Computed values

Within r²SCAN+U+rVV10, grattarolaite (Fe3O7P) is found to have an energy lowering from the most stable collinear to a spiral spin structure of 0.0 meV per magnetic atom, a spin-spiral rotation angle per unit length of 0 ° per nm and a deviation from collinearity of the nearest mutually rotated spins in the spin spiral of 0.00 deg.